First-principles data

PET-OMat-S (machine-learned potential) run on HfTi3Si2Ge2 (Fmmm) finished: unit-cell volume (32 atoms) = 520.3 Å³
r2SCAN+rVV10 run on RbNa2Bi3Te3S3 (C2/m) finished: cell volume = 1528 Å³, number of atoms in the cell = 48
r2SCAN+rVV10 run on Na4Sb(PO4)3 (R32) finished: unit-cell volume (hexagonal axes) = 1535 Å³, number of atoms in the cell = 120, volume per atom = 12.79 Å³
r²SCAN run on CsRbNiIrO6 (R-3m) finished: cell volume (hexagonal axes) = 859.2 Å³, number of formula units Z = 6
GGA-PBEsol run on Mo2V3Co (R-3m) finished: unit cell volume (hexagonal axes, 18 atoms) = 238.1 Å³, volume per atom = 13.23 Å³
r²SCAN run on Ti4Cu2O (Fd-3m) finished: cell volume (Z = 16) = 1477 Å³
r2SCAN+D3(BJ) run on MgRh2Si (Fm-3m) finished: unit cell volume (16 atoms) = 207.4 Å³, volume per atom = 12.96 Å³
r2SCAN+rVV10 run on NiS6F2 (C2/m) finished: unit cell volume = 335.2 Å³, number of atoms in the cell = 18, volume per atom = 18.62 Å³
r²SCAN run on Hg2SnF4 (I4/mmm) finished: volume of the conventional unit cell = 326.3 Å³, number of atoms in the cell = 14, volume per atom = 23.31 Å³
r²SCAN run on Li3MgAlTe4 (Pnma) finished: unit cell volume = 991.8 Å³, number of atoms in the cell = 36, volume per atom = 27.55 Å³
r²SCAN run on Cd6Sn2S4TeSe3 (Fmm2) finished: volume of the conventional unit cell = 1488 Å³, number of formula units Z = 4, volume per atom = 23.25 Å³
SevenNet-l3i5 (machine-learned potential) run on LaPrCF (R3m) finished: cell volume (hexagonal axes, 12 atoms) = 238.5 Å³
r²SCAN run on Heusler MgNi2In (Fm-3m) finished: volume of the unit cell = 228.8 Å³, number of formula units Z = 4
r2SCAN+rVV10 run on dimagnesium tricarbide (Mg2C3) (Fdd2) finished: unit cell volume = 486.0 Å³, number of atoms in the cell = 40
GGA-PBEsol run on TiMoCo6 (P-6m2) finished: volume of the conventional unit cell (Z = 1) = 88.15 Å³
r²SCAN run on ScMn10Si2 (Cmcm) finished: volume of the conventional unit cell = 730.6 Å³, number of atoms in the cell = 52, volume per atom = 14.05 Å³